DFT results

We ran r2SCAN+rVV10 on CsNaZrSe3 (space group Cmcm) and found that its electrons per atom (filled shells, Cs 5p) is 6.0, its band centre from the valence band top (filled shells, Cs 5p) is -7.86 eV, its electrons per atom (filled shells, Zr 4d) is 2.7, its electrons per atom (filled shells, Se 4p) is 4.9 and its band centre from the valence band top (filled shells, Se 4p) is -1.54 eV.

We ran r²SCAN on Pr2Te4O11 (space group C2/c, no. 15) (for T = 600 K) and found that its median speed (heat carriers along the worst direction) is 1.4 km/s and its median lifetime (heat carriers along the worst direction) is 5.8 ps.